Simulation summary

crystal; symmetry; theory; result
Ag2Ge4La3Rh2; Immm; r²SCAN; "shortest Rh–Ge bond length 2.47 Å; Ge–Ge nearest-neighbor distance 2.51 Å; shortest Ag–Ge bond length 2.54 Å; shortest La–Ge bond length 3.27 Å"
CaCo5Ge3; Cmcm; r²SCAN; "magnetic polarization J 0.51 T; spin polarization of the density of states at the Fermi level 1 %"